KNbSe2 (P63/mmc), (0001) surface
functional: r²SCAN
valence band maximum below the vacuum level: 2.0 eV

cubic rhenium monosilicide (ReSi) (P2_13, #198)
functional: r²SCAN
reflectance dip wavelength: 720 nm
reflectance at the local minimum of the reflection spectrum: 32 %

triclinic Ca2SrSbO6 (P1, #1)
functional: r²SCAN
shear modulus G: 45.4 GPa
Young's modulus E: 119 GPa
negative ratio of transverse to axial strain: 0.31
mass density: 4.35 g/cm3
bulk modulus of elasticity: 98.9 GPa
universal elastic anisotropy (AU): 0.42

hexagonal In2RuMg6 (P-62m, #189)
functional: GGA-PBEsol
min. optical phonon freq. at Γ (imag. as negative): 48.58 cm⁻¹

tetragonal PtRh2Mn (I-4m2, #119)
functional: r²SCAN
mean atomic volume: 14 Å³ per atom

ZrV3B4 (Pmm2)
functional: r²SCAN
plasma frequency: 3.06 eV
vF,rms: 3.44 ×10⁵ m/s
product of resistivity and mean free path: 19.0 ×10⁻¹⁶ Ω m²
lowest free-carrier plasma energy: 2.22 eV
ħω_p (max): 3.70 eV
ρλ product along the best axis: 13.9 ×10⁻¹⁶ Ω m²

orthorhombic Ga5Sc3 (Cmcm, #63)
functional: r²SCAN
Re εr at 633 nm wavelength: -1.2
Im(ε) at 633 nm: 19

Ti8FeZn3 (P4/mmm)
functional: r²SCAN
electric field gradient Vzz at Fe: -0.31 ×10²¹ V/m²
EFG asymmetry (Fe): 0.00

rhombohedral HgAg2CaCl6 (R3, #146)
functional: r²SCAN+rVV10
electron effective mass: 0.51 mₑ

rhombohedral BaMg3C4O12 (R32, #155), chlorine at the oxygen position, atomic position 9e: 0.87, 0, 0.5
functional: HSE
trap level Et − Ev (+/0): 4.15 eV
trap depth Ec − Et (+/0): 2.66 eV
trap level Et − Ev (0/-): 4.27 eV
trap depth Ec − Et (0/-): 2.55 eV

rhombohedral Al2SrSb2O7 (R32, #155), vacant oxygen site, at (-0.0, 0.61, 0.07), Wyckoff 18f
functional: r²SCAN with HSE06 band edges
remark: further charges may be stable
trap level Et − Ev (2+/+): 1.56 eV
trap depth Ec − Et (2+/+): 2.82 eV
trap level Et − Ev (+/0): 1.76 eV
trap depth Ec − Et (+/0): 2.62 eV

rhombohedral Zn9Ag2Hf (R-3m, #166)
functional: r²SCAN
per-atom electron population of the occupied Hf(5d) states: 3.8
occupied Hf 5d band centre relative to EF: -2.31 eV
per-atom electron population of the occupied Ag(4d) states: 9.9
occupied Ag 4d band centre relative to EF: -5.14 eV
per-atom electron population of the occupied Zn(3d) states: 10
occupied Zn 3d band centre relative to EF: -8.10 eV

orthorhombic PtRhCoTi (Pmmm, #47)
functional: r²SCAN
shortest Co–Rh bond length: 2.67 Å
shortest Ti–Pt bond length: 2.67 Å

triclinic C38H34Br2P2Pd (P-1, #2)
functional: r²SCAN+rVV10 shifted to the HSE06 gap
direct absorption onset at α = 1 μm⁻¹: 3.65 eV
calculated offset of the absorption onset above the band gap: 0.25 eV
direct absorption onset at α = 10 μm⁻¹: 3.68 eV
linear absorption coefficient (direct transitions, 589 nm): 0.00 per μm
theoretical maximum power conversion efficiency of a 0.5 μm thick solar cell from direct absorption: 0.9 %

KZn2(BO3)Br2 (R32), at 300 K
functional: r²SCAN
volumetric heat capacity at constant volume: 1.44 MJ/(m³ K)

tetragonal Pd12ZrY3 (P4/mmm, #123)
functional: r²SCAN
Y 4d projected DOS at the Fermi level (states/eV per Y atom): 0.31
Zr 4d projected DOS at the Fermi level (states/eV per Zr atom): 0.42
Pd 4d projected DOS at the Fermi level (states/eV per Pd atom): 0.078

monoclinic Ba2SbSnAs (P2_1/m, #11)
functional: SevenNet-0 (machine-learned potential)
enthalpy of formation: -0.9 eV/atom

orthorhombic CsPbBr3 (Pnma)
functional: r²SCAN+rVV10
bromine 4p band centre (filled states only, valence band top at zero): -2.17 eV

orthorhombic SnSrO2 (Pmmn, #59)
functional: r²SCAN+rVV10 shifted to the HSE06 gap
direct absorption onset at α = 10 μm⁻¹: 1.90 eV
theoretical maximum power conversion efficiency of a 0.5 μm thick solar cell from direct absorption: 23.6 %

monoclinic K2Zn(SeO4)2·6H2O (P2_1/c, #14)
functional: r²SCAN
mean atomic volume: 11 Å³ per atom

hexagonal AuLuSi (P-6m2, #187)
functional: r²SCAN
ε2^inter(0.5 eV): 1.3
ε2^inter(0.75 eV): 2.9
ε2^inter(1 eV): 17
ε2^inter(1.25 eV): 43
ε2^inter(1.5 eV): 39
ε2^inter(2 eV): 21

orthorhombic CrZn2MgN4 (Pmn2_1, #31)
functional: r²SCAN
mean Bader basin volume V_Bader of Mg: 5.3 Å^3
mean Bader basin volume V_Bader of Zn: 10.6 Å^3
mean Bader basin volume V_Bader of Cr: 7.5 Å^3
mean Bader basin volume V_Bader of N: 14.5 Å^3

Rb3TiF7 (P4/mbm), holes
functional: r²SCAN+SOC
remark: The holes are so heavy that they may hop rather than move in bands, which the calculation assumes
S at carrier concentration 1e+18 cm⁻³ and T = 900 K: 873 uV/K
S at carrier concentration 1e+19 cm⁻³ and T = 900 K: 675 uV/K
S at carrier concentration 1e+20 cm⁻³ and T = 900 K: 476 uV/K
S at carrier concentration 1e+21 cm⁻³ and T = 900 K: 276 uV/K

monoclinic NiNb2Se2S4 (C2/m, #12), electrons as charge carriers
functional: HSE06+SOC
S at carrier concentration 1e+20 cm⁻³ and T = 300 K: -4 uV/K
S at carrier concentration 1e+21 cm⁻³ and T = 300 K: -1 uV/K